Computed values

DFT (r2SCAN) predicts that γ′-Fe4N has a conventional cell volume (5 atoms) of 54.50 Å³ and a volume per atom of 10.90 Å³.
DFT (r2SCAN) gives Y12Fe2Ni2GaPb (Immm) a conventional cell volume (Z = 2) of 923.8 Å³ and a volume per atom of 25.66 Å³.
DFT (r2SCAN) gives K2ZnCr2O8·2H2O (#15) a conventional cell volume of 922.6 Å³ and a number of formula units Z of 4.
PET-OMat-S (machine-learned potential) predicts that Ru5CoSi2Ge (#38) has a conventional cell volume (Z = 2) of 242.0 Å³.
DFT (LDA) predicts that Sn4SiGe3 (R3m) has a conventional cell volume (hexagonal axes) of 646.4 Å³, a number of formula units Z of 3 and a volume per atom of 26.93 Å³.
DFT-PBE predicts that NaLiTaNbO6 (#146) has a conventional cell volume (hexagonal axes) of 350.5 Å³ and a number of formula units Z of 3.
MS-B86bl gives HfAu4Al3 (P4/mmm) a conventional cell volume (8 atoms) of 134.0 Å³.
SCAN predicts that D024 TiPd3 (P63/mmc) has a conventional cell volume (Z = 4) of 233.1 Å³ and a volume per atom of 14.57 Å³.
DFT-PBE predicts that Ru4RhCoAl6 (P4mm) has a conventional cell volume (12 atoms) of 160.1 Å³.
PET-OMat-S (machine-learned potential) gives AuCrO2 (#12) (remark: doubtful) a conventional cell volume of 100.9 Å³ and a number of atoms in the cell of 8.
rev-vdW-DF2 predicts that HfTe (#187) has a conventional cell volume of 46.48 Å³, a number of formula units Z of 1 and a volume per atom of 23.24 Å³.
DFT (LDA) predicts that InGa3Al3Sb7 (#160) has a conventional cell volume (hexagonal axes) of 1212 Å³, a number of atoms in the cell of 42 and a volume per atom of 28.87 Å³.